{"formula": "cesium tetrathiomolybdate", "sg": "#62", "xc": "AMSET (on r²SCAN's bands)", "mobility of electrons in the cell [cm²/(V s)]": 3.1, "mobility of holes in the cell [cm²/(V s)]": 1.4}
{"formula": "Cu2InGaS4", "sg": "I-42m", "xc": "AMSET (on r²SCAN's bands)", "mobility of electrons in the cell [cm²/(V s)]": 605.7, "mobility of holes in the cell [cm²/(V s)]": 46.2}
{"formula": "Te2S4", "sg": "C2/m", "case": "light: 520, lifetime: 1, gap: HSE06, bands: semilocal", "xc": "AMSET (on r²SCAN's bands)", "mobility of electrons in the cell [cm²/(V s)]": 32.9, "mobility of holes in the cell [cm²/(V s)]": 28.6}
{"formula": "As1 Ga1 S1 Zn1", "sg": "#160", "case": "light: 638, lifetime: 1, gap: HSE06, bands: semilocal", "xc": "AMSET (on r²SCAN's bands)", "mobility of electrons in the cell [cm²/(V s)]": 915.0, "mobility of holes in the cell [cm²/(V s)]": 221.6}
{"formula": "Li2InAlTe4", "sg": "I-4", "case": "light: 450, lifetime: 1, gap: HSE06, bands: semilocal", "xc": "AMSET (on r²SCAN's bands)", "mobility of electrons in the cell [cm²/(V s)]": 46.3, "mobility of holes in the cell [cm²/(V s)]": 32.0}